Simulation summary

r2SCAN+rVV10 with HSE06 band edges gives substitutional Sn on the In site (Sn(In)) in CdInPS in R3m (growth conditions giving the lowest defect formation energy) a defect formation energy E^f for a mid-gap Fermi level of -0.14 eV.